Computed values

| Formula | Space group | System | Theory | Remark | Result |
|---|---|---|---|---|---|
| Nb4GeSiN2 | P-6m2 | - | PET-OMAD-S (machine-learned potential) | - | second-order elastic constant C44 153.2 GPa; VRH Poisson's ratio 0.320; longitudinal wave speed c_L in a polycrystal 6.327 km s⁻¹; aggregate shear-wave velocity V_S 3.258 km s⁻¹; Debye temperature derived from elastic moduli 455.1 K |
| Cu1 In1 Sn1 Te4 | I-4, #82 | - | LDA | - | second-order elastic constant C44 23.64 GPa; VRH Poisson's ratio 0.266; longitudinal wave speed c_L in a polycrystal 3.003 km s⁻¹; aggregate shear-wave velocity V_S 1.696 km s⁻¹; Debye temperature derived from elastic moduli 177.9 K |
| Hf5Mo2 | I4/mmm | - | SevenNet-l3i5 (machine-learned potential) | - | second-order elastic constant C44 21.13 GPa; VRH Poisson's ratio 0.411; longitudinal wave speed c_L in a polycrystal 3.526 km s⁻¹; aggregate shear-wave velocity V_S 1.369 km s⁻¹; Debye temperature derived from elastic moduli 168.1 K |
| Bi2 In4 P1 Sb1 | P-4m2, #115 | - | PBEsol | - | second-order elastic constant C44 20.84 GPa; VRH Poisson's ratio 0.327; longitudinal wave speed c_L in a polycrystal 3.202 km s⁻¹; aggregate shear-wave velocity V_S 1.623 km s⁻¹; Debye temperature derived from elastic moduli 167.8 K |
| Li3 Zn1 | Fm-3m, #225 | - | r2SCAN | - | second-order elastic constant C44 20.37 GPa; VRH Poisson's ratio 0.343 |
| VHfTaO6 | P42nm | - | CHGNet 0.3.0 (machine-learned potential) | - | second-order elastic constant C44 50.71 GPa; VRH Poisson's ratio 0.360; longitudinal wave speed c_L in a polycrystal 5.924 km s⁻¹; aggregate shear-wave velocity V_S 2.769 km s⁻¹; Debye temperature derived from elastic moduli 406.4 K |
| Ag2 Al2 Sr1 | P4/nmm, #129 | - | PET-OMat-S (machine-learned potential) | - | second-order elastic constant C44 22.75 GPa; VRH Poisson's ratio 0.352; longitudinal wave speed c_L in a polycrystal 3.870 km s⁻¹; aggregate shear-wave velocity V_S 1.847 km s⁻¹; Debye temperature derived from elastic moduli 219.4 K |
| Ge1 N1 Ni1 Sr1 | P4/nmm, #129 | - | SevenNet-0 (machine-learned potential) | - | second-order elastic constant C44 29.93 GPa; VRH Poisson's ratio 0.338; longitudinal wave speed c_L in a polycrystal 4.268 km s⁻¹; aggregate shear-wave velocity V_S 2.111 km s⁻¹; Debye temperature derived from elastic moduli 276.7 K |
| As2 Cd1 Cs2 Mg1 | P-4m2, #115 | - | PET-OMAD-S (machine-learned potential) | - | second-order elastic constant C44 11.51 GPa; VRH Poisson's ratio 0.229; longitudinal wave speed c_L in a polycrystal 2.927 km s⁻¹; aggregate shear-wave velocity V_S 1.736 km s⁻¹; Debye temperature derived from elastic moduli 184.0 K |
| Hg2 Se3 Te3 Zn4 | P3m1, #156 | - | PBEsol | - | second-order elastic constant C44 17.95 GPa; VRH Poisson's ratio 0.329; longitudinal wave speed c_L in a polycrystal 3.459 km s⁻¹; aggregate shear-wave velocity V_S 1.747 km s⁻¹; Debye temperature derived from elastic moduli 193.9 K |
| Mo3Au2 | I4/mmm | on the lattice of Nb3Au2 | PET-MAD-S 1.6 (machine-learned potential) | - | second-order elastic constant C44 67.21 GPa; VRH Poisson's ratio 0.331; longitudinal wave speed c_L in a polycrystal 3.869 km s⁻¹; aggregate shear-wave velocity V_S 1.947 km s⁻¹; Debye temperature derived from elastic moduli 249.0 K |
| Ba1 Ca2 Cd1 Sn1 Zn2 | R3m, #160 | - | PET-OMAD-S (machine-learned potential) | - | second-order elastic constant C44 17.69 GPa; VRH Poisson's ratio 0.265; longitudinal wave speed c_L in a polycrystal 3.308 km s⁻¹; aggregate shear-wave velocity V_S 1.872 km s⁻¹; Debye temperature derived from elastic moduli 204.0 K |
| Pb2 S1 Se2 Sn1 | P-3m1, #164 | - | PBEsol | - | second-order elastic constant C44 49.96 GPa; VRH Poisson's ratio 0.263; longitudinal wave speed c_L in a polycrystal 3.627 km s⁻¹; aggregate shear-wave velocity V_S 2.057 km s⁻¹; Debye temperature derived from elastic moduli 227.5 K |
| Ca1 Cu1 F6 | R-3, #148 | - | SevenNet-l3i5 (machine-learned potential) | - | second-order elastic constant C44 22.53 GPa; VRH Poisson's ratio 0.223; longitudinal wave speed c_L in a polycrystal 2.993 km s⁻¹; aggregate shear-wave velocity V_S 1.786 km s⁻¹; Debye temperature derived from elastic moduli 244.1 K |
| Ge6 Ni6 Ti1 | P6/mmm, #191 | - | MACE-MPA-0 (machine-learned potential) | - | second-order elastic constant C44 68.72 GPa; VRH Poisson's ratio 0.297; longitudinal wave speed c_L in a polycrystal 5.708 km s⁻¹; aggregate shear-wave velocity V_S 3.068 km s⁻¹; Debye temperature derived from elastic moduli 429.1 K |
| Al1 Au1 N2 Zr4 | P-6m2, #187 | - | MACE-MPA-0 (machine-learned potential) | - | second-order elastic constant C44 62.14 GPa; VRH Poisson's ratio 0.305; longitudinal wave speed c_L in a polycrystal 5.358 km s⁻¹; aggregate shear-wave velocity V_S 2.838 km s⁻¹; Debye temperature derived from elastic moduli 370.5 K |
| SrMg2PtCd | I4mm | - | PET-OMat-S (machine-learned potential) | - | second-order elastic constant C44 21.78 GPa; VRH Poisson's ratio 0.324; longitudinal wave speed c_L in a polycrystal 3.277 km s⁻¹; aggregate shear-wave velocity V_S 1.672 km s⁻¹; Debye temperature derived from elastic moduli 190.7 K |
| Cl6 Ge1 Sr1 | R-3m, #166 | - | SOGGA | doubtful: it relaxed to a cell whose proportions differ from the given one's by over 8% | second-order elastic constant C44 6.62 GPa |
| Fe1 Ir2 Zn1 | P4/mmm, #123 | - | MACE-MPA-0 (machine-learned potential) | not the ground state | second-order elastic constant C44 102.4 GPa; VRH Poisson's ratio 0.330; longitudinal wave speed c_L in a polycrystal 4.683 km s⁻¹; aggregate shear-wave velocity V_S 2.358 km s⁻¹; Debye temperature derived from elastic moduli 327.3 K |
| Hf4MoPd3 | P4/mmm | - | PET-OMAD-S (machine-learned potential) | - | second-order elastic constant C44 53.76 GPa; VRH Poisson's ratio 0.404; longitudinal wave speed c_L in a polycrystal 3.791 km s⁻¹; aggregate shear-wave velocity V_S 1.524 km s⁻¹; Debye temperature derived from elastic moduli 197.0 K |
| Ge4Si7C | P3m1 | - | PBEsol | - | second-order elastic constant C44 53.34 GPa; VRH Poisson's ratio 0.247; theoretical Vickers hardness (H_v, empirical model) 8.255 GPa; longitudinal wave speed c_L in a polycrystal 6.733 km s⁻¹; aggregate shear-wave velocity V_S 3.902 km s⁻¹; Debye temperature derived from elastic moduli 481.2 K |
| Al2 In3 P1 Sb4 | R3m, #160 | - | PBEsol | - | second-order elastic constant C44 21.61 GPa; VRH Poisson's ratio 0.293; theoretical Vickers hardness (H_v, empirical model) 3.639 GPa; longitudinal wave speed c_L in a polycrystal 4.056 km s⁻¹; aggregate shear-wave velocity V_S 2.195 km s⁻¹; Debye temperature derived from elastic moduli 233.6 K |
| HgCdTe2 | P-4m2 | - | PBEsol | - | second-order elastic constant C44 19.65 GPa; VRH Poisson's ratio 0.351; longitudinal wave speed c_L in a polycrystal 2.958 km s⁻¹; aggregate shear-wave velocity V_S 1.416 km s⁻¹; Debye temperature derived from elastic moduli 145.8 K |
| ordered Cs1.5Li1.5P | R-3m, #166 | - | MACE-MPA-0 (machine-learned potential) | - | second-order elastic constant C44 10.18 GPa; VRH Poisson's ratio 0.342; longitudinal wave speed c_L in a polycrystal 2.892 km s⁻¹; aggregate shear-wave velocity V_S 1.419 km s⁻¹; Debye temperature derived from elastic moduli 148.8 K |